Crystal  Space group  Method  ⟨q_Bader⟩(Sc) [e]  ⟨q_Bader⟩(Au) [e]  ⟨q_Bader⟩(In) [e]
Au2 In2 Sc3  Cmmm  r²SCAN  1.47  -1.20  -0.99